Computed values

Crystal, Symmetry, Method, Average volume per atom [A^3/atom]
Rb₂In₂As₃, "C2/m, #12", r2SCAN+rVV10, 31
Pt₂MgGa, "P4/mmm, #123", DFT (PBEsol), 15